First-principles data

crystal & symmetry & system & functional & remark & surface ionization energy [eV] \\
\hline
Egyptian blue(001) & P4/ncc & top layer a half layer of Ca, then CuO₄, from the bulk band edges & DFT-r2SCAN & - & 4.75 \\
NbAsO5 & P4/n & (100) surface, 9.9 Å film & r2SCAN+D3(BJ)-ATM+SOC & - & 7.92 \\
C7H9Cl4Hg2NO & P-1 & (010) surface, ending in H (out of CNH2) over H, C (out of 3 C), half a plane of C, H, H, CH, half a plane of C, 2 C (out of 3 C), H, CNH (out of CNH2) and O, from the bulk band edges & DFT-HSE06 & - & 5.80 \\
TmBi₂O₄Cl(001) & P4/mmm & top layer a half layer of Cl, then Bi, from the bulk band edges & DFT-HSE06 & 4f levels left out & 7.32 \\
Ti₃Ni₄Sb₄(110) & I4̄2m & top layer Ni, then Ti₂Sb₂, from the bulk band edges & DFT-r2SCAN & - & 4.67 \\
brownmillerite Sr₂In₂O₅(010) & - & top layer a half layer of O, then O, from the bulk band edges & DFT-r2SCAN & - & 5.83 \\
La2PbI2 & P-3m1 & sheet, 3 layers & HISS+SOC & - & 4.31 \\
Sc2Zr2O7 & C2/m & (110) surface, ending in O over O and Sc, from the bulk band edges & DFT-r2SCAN & - & 7.75 \\